Simulation summary

C2/c clinoferrosilite (FeSiO3); r²SCAN+U; cell volume 446.4 Å³; number of formula units Z 8
Mn2SeTe in No. 99; LDA; unit cell volume 75.36 Å³; number of formula units Z 1